r2SCAN + spin-orbit coupling predicts that p-type conduction in rhombohedral Sr6ScGa(BO3)6 (R-3) (remark: The holes are so heavy that they may hop rather than move in bands, which the calculation assumes) has a Seebeck coefficient α for a doping density of 1e+18/cm³ at 600 K of 852 uV/K, a Seebeck coefficient α for a doping density of 1e+19/cm³ at 600 K of 653 uV/K, a Seebeck coefficient α for a doping density of 1e+20/cm³ at 600 K of 454 uV/K and a Seebeck coefficient α for a doping density of 1e+21/cm³ at 600 K of 254 uV/K.

r2SCAN + spin-orbit coupling gives p-type conduction in orthorhombic Na2YbCdSb2 (Pmc2_1) (remark: The undoped crystal's own electrons and holes change the coefficient by 10 μV/K or more up to 10²¹ per cm³ at 300 K, up to 10²¹ at 600 K and up to 10²¹ at 900 K, and the second set's often at heavier doping and lower temperature too. Those values, of which some even have their sign reversed, hang on the overlap, and on giving electrons and holes the same relaxation time. r2SCAN can close a real gap. HSE06 gives these bands a gap of 0.68 eV; The holes are so heavy that they may hop rather than move in bands, which the calculation assumes) a Seebeck coefficient α for a doping density of 1e+18/cm³ at 600 K of -116 uV/K, a Seebeck coefficient α for a doping density of 1e+19/cm³ at 600 K of -116 uV/K, a Seebeck coefficient α for a doping density of 1e+20/cm³ at 600 K of -119 uV/K and a Seebeck coefficient α for a doping density of 1e+21/cm³ at 600 K of -140 uV/K.

r2SCAN + spin-orbit coupling predicts that electrons in CaAuP (P63/mmc) (remark: The undoped crystal's own electrons and holes change the coefficient by 10 μV/K or more up to 10²⁰ per cm³ at 300 K, up to 10²¹ at 600 K and up to 10²¹ at 900 K, and the second set's often at heavier doping and lower temperature too. Those values hang on the overlap, and on giving electrons and holes the same relaxation time. r2SCAN can close a real gap) has a Seebeck coefficient α for a doping density of 1e+18/cm³ at 600 K of -28 uV/K, a Seebeck coefficient α for a doping density of 1e+19/cm³ at 600 K of -30 uV/K, a Seebeck coefficient α for a doping density of 1e+20/cm³ at 600 K of -48 uV/K and a Seebeck coefficient α for a doping density of 1e+21/cm³ at 600 K of -98 uV/K.

HSE06 + spin-orbit coupling gives p-type conduction in monoclinic Ba2LaAg5Se6 (C2/m) a Seebeck coefficient α for a doping density of 1e+18/cm³ at 600 K of 565 uV/K, a Seebeck coefficient α for a doping density of 1e+19/cm³ at 600 K of 369 uV/K, a Seebeck coefficient α for a doping density of 1e+20/cm³ at 600 K of 189 uV/K and a Seebeck coefficient α for a doping density of 1e+21/cm³ at 600 K of 81 uV/K.